Calculated properties

r2SCAN+U gives lithium vanadium chloride (Li<sub>5</sub>VCl<sub>8</sub>) (Cmmm, #65) a unit-cell volume (Z = 2) of 536.2 Å³. PBEsol predicts that TaV3Mo2Os2 (Pn-3m) has a unit-cell volume of 228.5 Å³ and a number of atoms in the cell of 16.